{"formula": "InSBr", "sg": "Pmn21", "xc": "optB88-vdW", "volume of the unit cell (6 atoms) [Å³]": 178.1, "volume per atom [Å³]": 29.68}
{"formula": "KHBr2", "sg": "I4/mcm", "xc": "HSE06", "volume of the unit cell [Å³]": 462.1, "number of formula units Z": 4, "volume per atom [Å³]": 28.88}
{"formula": "UO2(SeO4)", "sg": "P21/c", "xc": "HSE06+D3", "volume of the unit cell [Å³]": 482.2, "number of atoms in the cell": 32, "volume per atom [Å³]": 15.07}
{"formula": "La2PoTe", "sg": "R-3m", "xc": "r2SCAN+rVV10", "volume of the unit cell (hexagonal axes) [Å³]": 420.5, "number of formula units Z": 3}
{"formula": "AlInGa2Sb4", "sg": "Pm", "xc": "revPBE+D3(BJ)", "volume of the unit cell [Å³]": 239.7, "number of formula units Z": 1}
{"formula": "SnGe5SiC", "sg": "Pm", "xc": "GFN1-xTB (tight binding)", "volume of the unit cell (8 atoms) [Å³]": 171.1, "volume per atom [Å³]": 21.39}
{"formula": "Rb2NiO2", "sg": "I4/mmm", "xc": "BEEF-vdW", "volume of the unit cell (10 atoms) [Å³]": 244.7}
{"formula": "Ga2S3", "sg": "R-3c", "xc": "PET-OMAD-S (machine-learned potential)", "volume of the unit cell (hexagonal axes, Z = 6) [Å³]": 539.8}